First-principles data

## Be4H7Br (space group Pmn21)
DFT-r2SCAN results
energy above the hull (EAH): 37 meV atom⁻¹
E_coh per atom: 2.93 eV/atom
crystallographic density D_x: 1.67 g cm⁻³

## Ge3TeSe2 (space group P3m1), tellurium monovacancy (V_Te), at the defect's most favorable μ limit
r2SCAN+rVV10 with HSE06 band edges results
remark: further charges may be stable
defect formation energy ΔH_D,q (q = +2, E_F = E_V): 1.87 eV
defect formation energy ΔH_D,q (q = 0, E_F = E_V): 1.45 eV
defect formation energy ΔH_D,q (q = -1, E_F = E_V): 1.45 eV
defect formation energy ΔH_D,q (q = -2, E_F = E_V): 1.45 eV

## VMgCuO4 (space group Cmcm), zinc dopant on a copper site (Zn_Cu)
DFT-HSE06 results
remark: further charges may be stable
trap level E_t − E_v (0/+1): 1.19 eV
trap depth E_c − E_t (0/+1): 1.45 eV

## AlPt2PdZr3Mg2 (space group Amm2)
DFT-r2SCAN results
imaginary part of the interband dielectric function at 3 eV: 11
imaginary part of the interband dielectric function at 5 eV: 8.4

## Zr(0001)–BaF2(111) (fluorite type) interface
r2SCAN+rVV10 results
interfacial spacing d: 2.05 angstrom

## Nb29Se6S4 (space group C2/m)
DFT-r2SCAN results
formation energy: -0.52 eV/atom

## CrZnN2 (space group I-42d)
DFT-r2SCAN results
Zn 3d partial density of states at the Fermi level per eV per Zn atom: 0.007
Cr 3d partial density of states at the Fermi level per eV per Cr atom: 0.23
N 2p partial density of states at the Fermi level per eV per N atom: 0.069

## Cu2GeS3(010) (Cc) on NaLuS2(10-14) (R-3m)
r2SCAN+rVV10 results
ideal work of separation: 0.733 J/m²
shortest nearest-neighbor distance across the interface: 2.35 angstrom
dipole-induced potential shift at the interface: 1.62 eV

## YKCs2Cl6 (space group Fm-3m)
DFT-r2SCAN results
remark: without LO-TO splitting
highest Γ-point phonon frequency: 288 cm^-1

## SrAu8Bi3 (space group R3m)
DFT-r2SCAN results
unscreened free-carrier plasma energy ħω_p: 2.45 eV
minimum unscreened ħω_p over polarizations: 2.39 eV
lowest plasmon energy ħω_pl: 11.23 eV
−ε_1/ε_2 at 633 nm: 0.14
solar absorptance of an opaque sample: 40 %
T_vis of a 10 nm film: 18 %

## Ca2LaNbO6 (space group R3)
GW (G₀W₀@r2SCAN) results
computed minimum direct energy gap: 5.99 eV
quasi-particle pole strength at the valence band top: 0.76
QP weight at the CBM: 0.79
computed energy gap including spin-orbit interaction: 5.85 eV
computed SOC-corrected minimum direct gap: 5.92 eV

## NiMoTi2 (space group Cmmm)
DFT-r2SCAN results
electronic density of states near the Fermi level (within about 0.4 eV): 0.875 states/eV per atom
frequency of the highest optical mode at Γ in the computed cell: 309.5 cm^-1

## Al5CuO8 (space group F-43m)
DFT-HSE06 results
remark: doubtful
hole eff. mass (directional harmonic avg.): 5.876 m_e

## AuPdVTa5 (space group Pmm2), superlattice, 1/1 stacking
DFT-r2SCAN results
average bond length from Pd to its 12 closest atoms: 2.873 angstrom

## Cu2AgTlF8 (space group I422)
DFT-r2SCAN results
energy separation to the next valence band of the same spin: 0.00 eV

## TaLi3S3Te (space group R3m)
DFT-HSE06 results
computed smallest valence-to-conduction band gap at the same k-point: 3.740 eV
hole eff. mass (directional harmonic avg.): 1.738 m_e

## VMg6CaO8 (space group P4/mmm), at a temperature of 300 K
r2SCAN+U results
median phonon MFP for thermal transport: 93 nm
median v_g (heat carriers): 5.3 km s⁻¹
κ-weighted median phonon relaxation time: 18 ps

## MgGeN2 (space group I-42d)
DFT-r2SCAN results
rigidity modulus: 87.1 GPa
E: 222 GPa
Poisson's ratio ν: 0.27
crystallographic density D_x: 4.43 g cm⁻³
bulk modulus: 163 GPa
universal anisotropic index: 2.0
expt.: MgGeN2 (Pna21): density 4.41 g/cm³ (X-ray density, X-ray powder diffraction)

## Cu2La2O5 (space group P42/m)
DFT-r2SCAN results
basal-plane hole effective mass: 20 m_e
hole effective mass along the c axis: 12 m_e

## VWP2 (space group P-3m1)
DFT-r2SCAN results
P-site V_zz: -1.50 ×10²¹ V/m²
(V_xx − V_yy)/V_zz at the P site: 0.00

## Sb2PoSe2 (space group R3m)
r2SCAN+rVV10 results
average Bader charge of Sb: 0.77 e
average Bader charge of Po: -0.10 e
average Bader charge of Se: -0.72 e

## Ga2PtAgTi2 (space group P-6m2)
DFT-r2SCAN results
formation energy: -0.53 eV/atom

## Sc4Zn3Al (space group R-3m)
DFT-r2SCAN results
volume: 18.7 Å^3/atom

## Ca2BO3Cl (space group P21/c)
DFT-r2SCAN results
strongest infrared line wavenumber: 1267 cm^-1
intensity of the strongest IR band: 1312 km/mol
total IR intensity: 4352 km/mol
highest polar longitudinal optical phonon frequency: 1353 cm^-1